DFT results

orthorhombic CoBe3Al2 (space group No. 53) | DFT-r2SCAN | total spin moment 0.00 μB/formula unit
cubic ErCu4Ag (space group No. 216) | DFT-r2SCAN (remark: 4f moments left out) | total spin moment 0.00 μB/formula unit
orthorhombic La2Rh (space group No. 62) | DFT-r2SCAN | total spin moment 0.00 μB/formula unit
chalcopyrite BeSiN2 (space group I-42d) | DFT-HSE06 | total spin moment 0.00 μB/formula unit
orthorhombic Fe2Co3MnNi2 (space group No. 65) | DFT (LDA) (remark: not the ground state; doubtful) | total spin moment 6.31 μB/formula unit
tetragonal KAgIn2Te4 (space group No. 82) | r²SCAN+rVV10 | total spin moment 0.00 μB/formula unit
InNHCl (space group P21/c) | HSE06+D3 | total spin moment 0.00 μB/formula unit
cubic CaMoO4 (space group No. 216) | DFT-r2SCAN | total spin moment 0.00 μB/formula unit
nissonite (Cu2Mg2(PO4)2(OH)2·5H2O) | r²SCAN+rVV10 | total spin moment 0.00 μB/formula unit
cubic LiInFe4O8 (space group No. 216) | DFT-PBEsol (remark: not the ground state; doubtful) | total spin moment 16.38 μB/formula unit
orthorhombic Gd2Ni2Sn (space group No. 71) | DFT-PBEsol | total spin moment 14.23 μB/formula unit
hexagonal PaFe3 (space group No. 194) | DFT-r2SCAN | total spin moment 5.29 μB/formula unit